Compound; Space group; Theory; ρλ figure of merit along the worst transport axis [×10⁻¹⁶ Ω m²]
MoCoRu2; P4/mmm, No. 123; DFT-r2SCAN; 9.00